Simulation summary

When Pt4Pd4Si3Ge in I4mm is calculated with DFT-HSE06, the unit-cell volume is 363.3 Å³ and the number of formula units Z is 2.
When rutile SnO2 in P42/mnm is calculated with DFT-PBEsol, the unit-cell volume (Z = 2) is 73.06 Å³.